Computed values

Hf2Ti3SiCN3 (Imm2) / DFT-PBEsol / conventional cell volume (20 atoms): 251.4 Å³
CrRh2Se4 (C2/m) / DFT-r2SCAN / unit cell volume: 269.9 Å³ / number of atoms in the cell: 14
BaAg2SiTe4 (I222) / r2SCAN+rVV10 / conventional cell volume: 503.4 Å³ / number of formula units Z: 2 / volume per atom: 31.46 Å³
CaRu2Ga3 (P6/mmm) / DFT-PBEsol / unit cell volume: 102.8 Å³ / number of atoms in the cell: 6